Calculated properties

We ran HSE06+SOC on holes in Li4SrP2 [R-3m] and found that its thermopower at 300 K for a doping level of 1e+18 cm⁻³ is 507 uV/K, its thermopower at 300 K for a doping level of 1e+19 cm⁻³ is 314 uV/K, its thermopower at 300 K for a doping level of 1e+20 cm⁻³ is 142 uV/K and its thermopower at 300 K for a doping level of 1e+21 cm⁻³ is 35 uV/K.

When BaSnOS [Pbcm] is calculated with r2SCAN+rVV10, the computed min. direct gap (incl. SOC) is 2.91 eV.

When a (001)-oriented surface of NdScSb [I4/mmm] (outermost layer Nd, subsurface Sb) is calculated with r2SCAN+rVV10, the outward relaxation of surface Nd atoms relative to the slab center is -0.15 Å.

When Y3AgSnS7 [P6_3] is calculated with r2SCAN shifted to the HSE06 gap, the no(589 nm) is 2.78 and the nc(589 nm) is 2.86.

When Ba2RhPdSn4 [Amm2] (under biaxial strain of +3% in the (100) plane) is calculated with vdW-DF-C09 (remark: doubtful: the k-mesh, or the interpolation on it, may be too coarse), the DOS within ~0.2 eV of EF is 0.479 states/eV per atom.

When Pt2Ni2GeSi [P4mm] is calculated with PBEsol, the heat of formation is -0.56 eV per atom.

We ran r2SCAN+U on SmUO4 [R-3m] (remark: 4f levels left out) and found that its E above hull is 0.0 meV atom⁻¹, its ρ_calc is 9.41 g/cc and its total moment (4f moments not included) is 0.00 μB per formula unit.

We ran r2SCAN on NiPd2Sb4 [C2/m] and found that its bulk modulus K is 94 GPa.

We ran r2SCAN on Ti4NiZn [P4/mmm] and found that its product of resistivity and electron mean free path along the least favourable axis is 24.7 ×10⁻¹⁶ Ω m².

We ran r2SCAN on CuRuO3 [Im-3] and found that its slope of ln(magnetic moment) vs. ln(volume) is 0.79 and its bulk modulus −V(∂P/∂V) is 243 GPa.

We ran r2SCAN+rVV10 on a-Al23.5Si11.9Ti1.9O62.8 (remark: a learned potential made the glass) and found that its high-frequency dielectric constant ε∞ is 2.67 and its static dielectric constant κ is 7.14.

When MgHg2Se2S [Cmc2_1] is calculated with r2SCAN, the band gap Eg neglecting spin-orbit coupling (r2SCAN) is 0.81 eV.

When MgZnO2 [P4/mmm] (+3% uniaxial strain along [110]) is calculated with r2SCAN, the mean transverse normal strain is -0.850 %.

We ran GAM on the (11-20) surface of YNi4ZnSn2 [R-3m] (4.2 Å film) and found that its DOS within ~0.2 eV of EF is 0.904 states/eV per atom.

We ran r2SCAN+U on MgMn2Si4O12 [C2] and found that its bulk modulus K is 138 GPa.

We ran HSE06 on the complex formed by a substitutional Sn impurity at the In site and a vacancy on the In sublattice in InGaZnO4 (IGZO) [P2/m] (alloy in an ordered configuration) and found that its net spin moment at charge -1 is 1 Bohr magnetons and its net spin moment at charge -2 is 0 Bohr magnetons.